DFT results

ordered CdSe0.25S0.75 (P-43m) was studied in SevenNet-0 (machine-learned potential), where its volume of the conventional unit cell (8 atoms) equals 217.3 Å³.
Within PBE, IrSnBi3Br2 (C2/m) is found to have a volume of the conventional unit cell (Z = 4) of 996.0 Å³ and a volume per atom of 35.57 Å³.
FrRa2SbBr2 (P63/mmc) was studied in r²SCAN+rVV10, where its volume of the conventional unit cell (12 atoms) equals 563.3 Å³.
TiRu7 (Fmm2) was studied in r²SCAN+D3(BJ), where its volume of the conventional unit cell (32 atoms) equals 433.5 Å³.
Within LDA, L21 TiCu2Al is found to have a volume of the conventional unit cell (Z = 4) of 204.2 Å³ and a volume per atom of 12.76 Å³.
Within r2SCAN, NaCdBi (F-43m) is found to have a volume of the conventional unit cell (Z = 4) of 346.3 Å³ and a volume per atom of 28.86 Å³.
Within MACE-MPA-0 (machine-learned potential), TaRhAu (I4mm) is found to have a volume of the conventional unit cell of 99.16 Å³, a number of formula units Z of 2 and a volume per atom of 16.53 Å³.
CsLiHfSe3 (Cmcm) was studied in r²SCAN+rVV10, where its volume of the conventional unit cell equals 638.4 Å³ and its number of atoms in the cell equals 24.
AgHg2GaS4 (I-42m) was studied in r²SCAN+D3(BJ), where its volume of the conventional unit cell equals 373.5 Å³ and its number of atoms in the cell equals 16.
Within r2SCAN, Fr4CaMg3F12 (R-3m) is found to have a volume of the conventional unit cell (hexagonal axes) of 1044 Å³, a number of formula units Z of 3 and a volume per atom of 17.40 Å³.
NiCuAl (P3m1) was studied in PBE, where its volume of the conventional unit cell equals 37.54 Å³ and its number of atoms in the cell equals 3.
AuCu3-type YbIn3 was studied in r2SCAN, where its volume of the conventional unit cell (Z = 1) equals 97.60 Å³ and its volume per atom equals 24.40 Å³.
Within HSE06, yttrium oxytelluride (Y2O2Te) (P-3m1) is found to have a volume of the conventional unit cell of 94.08 Å³ and a number of formula units Z of 1.
Sr7Mg16PtP16 (Cm) was studied in r²SCANh, where its volume of the conventional unit cell (Z = 2) equals 1844 Å³.
K2LiNbO4 (I-4) was studied in r2SCAN, where its volume of the conventional unit cell equals 259.7 Å³ and its number of atoms in the cell equals 16.
WMoS2Se2 (P3m1) was studied in PBE+D3(BJ), where its volume of the conventional unit cell equals 110.9 Å³, its number of formula units Z equals 1 and its volume per atom equals 18.49 Å³.
Within PBEsol, RuPt2AgIr4 (R-3m) is found to have a volume of the conventional unit cell (hexagonal axes, 24 atoms) of 356.4 Å³.
SnSi5C6 (P3m1) was studied in PET-MAD-S 1.6 (machine-learned potential), where its volume of the conventional unit cell equals 135.5 Å³ and its number of atoms in the cell equals 12.
Within SevenNet-l3i5+D3(BJ) (machine-learned potential), Cs2SnBrClI4 (I4mm) is found to have a volume of the conventional unit cell of 727.6 Å³ and a number of formula units Z of 2.
Within PBEsol, Mn2FeSn (Cmcm) is found to have a volume of the conventional unit cell of 209.9 Å³ and a number of atoms in the cell of 16.
Within r²SCAN+D3(BJ)-ATM, rock-salt potassium fluoride is found to have a volume of the conventional unit cell of 148.2 Å³ and a number of atoms in the cell of 8.
Within LDA, Sb3Se2S (P-3m1) is found to have a volume of the conventional unit cell of 146.4 Å³ and a number of formula units Z of 1.
Ag2In2SSe3 (C2) was studied in HSE06, where its volume of the conventional unit cell equals 437.6 Å³, its number of formula units Z equals 2 and its volume per atom equals 27.35 Å³.
Na2Cr(AsO4)(CO3) (P21/m) was studied in r²SCAN+U, where its volume of the conventional unit cell equals 310.8 Å³, its number of atoms in the cell equals 24 and its volume per atom equals 12.95 Å³.